Calculated properties

LiZnPS4 (I-4) by r²SCAN+rVV10 => total magnetic moment 0.00 μB per formula unit
rhombohedral cuprous ferrite by r²SCAN+U => total spin moment 0.00 μB/formula unit
BiCuO2 (P21/m) by HSE06+D3 => total spin moment per formula unit 0.00 μB
Ga2GeTe (I-42d, tetragonal) by HSE06 => magnetic moment 0.00 μB per formula unit
SrFe2Ga5 (Immm) by HSE12s (remark: another spin order may be lower) => net moment 5.78 μB/formula unit
Ca3Ni2Ga3 (Cmcm, orthorhombic) by r2SCAN => total magnetic moment 0.00 μB/formula unit
ScPt2In (Fm-3m, cubic) by r2SCAN => net moment 0.00 μB/formula unit
TlSr6Ag3Te14 (P6_3/mcm, hexagonal) by r²SCAN+rVV10 => total magnetic moment per formula unit 0.00 Bohr magnetons